Calculations on Ba6Zn5O15 in R32 with PBEsol yield a volume of the unit cell (hexagonal axes) of 1126 Å³ and a number of atoms in the cell of 78.
With r2SCAN, we obtain for TiW2Ru5B2 in P4/mbm a volume of the unit cell (20 atoms) of 251.4 Å³ and a volume per atom of 12.57 Å³.
With r2SCAN, we obtain for Sc6IrGa2 in Immm a volume of the unit cell of 734.8 Å³, a number of atoms in the cell of 36 and a volume per atom of 20.41 Å³.
Calculations on ordered In0.2Ga0.8P in I-4 with r2SCAN yield a volume of the unit cell (20 atoms) of 429.8 Å³.
With r2SCAN, we obtain for Ti3VRh4 in I4/mmm a volume of the unit cell (Z = 2) of 233.3 Å³ and a volume per atom of 14.58 Å³.
With r2SCANh, we obtain for pyrochlore bismuth platinate a volume of the unit cell of 1119 Å³, a number of atoms in the cell of 88 and a volume per atom of 12.72 Å³.
Calculations on MgHfZn in P4/nmm with PBEsol yield a volume of the unit cell (Z = 2) of 112.9 Å³.
Calculations on K2NaCuF6 in Fm-3m with LDA+U (remark: not the ground state) yield a volume of the unit cell (40 atoms) of 510.7 Å³.
With r2SCAN, we obtain for MnNi2Be in P4/mmm a volume of the unit cell (Z = 1) of 40.92 Å³ and a volume per atom of 10.23 Å³.
With SevenNet-l3i5 (machine-learned potential), we obtain for YFe3 in R-3m a volume of the unit cell (hexagonal axes, Z = 9) of 554.3 Å³ and a volume per atom of 15.40 Å³.
Calculations on Pd2AgSn in P4/mmm with r2SCAN+SOC yield a volume of the unit cell (Z = 2) of 134.9 Å³.
Calculations on Mg2Nb2Se7 in C2/m with HISS+SOC yield a volume of the unit cell (22 atoms) of 624.4 Å³ and a volume per atom of 28.38 Å³.